Calculated properties

At the HSE06 + spin-orbit coupling level, InAs0.0625P0.9375/MgSe0.9375Te0.0625 on InP(110) shows a ΔE$_v$ (InAs$_{0.0625}$P$_{0.9375}$ relative to MgSe$_{0.9375}$Te$_{0.0625}$) of 1.10 eV, a theoretical bandgap of InAs$_{0.0625}$P$_{0.9375}$ of 1.31 eV and a theoretical bandgap of MgSe$_{0.9375}$Te$_{0.0625}$ of 3.20 eV. According to r2SCAN+rVV10, Nb (110) in contact with TiSi$_2$ (111) (C49 structure) (remark: this method failed its lab check) has an interfacial cleavage energy of 3.85 J/m^2, a work of adhesion (capped at twice the metal surface energy) of 3.85 J/m^2 and a Young–Dupré contact angle of 56 °.